Calculated properties

1. Mn₂AlZn (P4/mmm): hybrid DFT (HSE06) (remark: doubtful) incompressibility 81 GPa
2. Li₃RuO₄ (P2/c), calculated at 300 K: DFT (r2SCAN) third-order anharmonic force in classically sampled thermal configurations as a percent of the harmonic force 18, percentage contribution of four-phonon processes to the scattering of heat-carrying phonons 17